DFT (r2SCAN) run on Eu3LiN2 (P-6m2, #187) finished: net magnetic moment = 20.70 μB per formula unit
DFT-PBEsol run on SnCoFe2 (F-43m, #216) finished: net magnetic moment = 5.45 μB per formula unit
DFT (r2SCAN) run on GaCs6O3 (Immm, #71) finished: net magnetic moment = 0.00 μB per formula unit
DFT (r2SCAN) run on Sn3MnSr4O12 (P4/mmm, #123) (remark: another spin order may be lower) finished: net magnetic moment = 3.24 μB per formula unit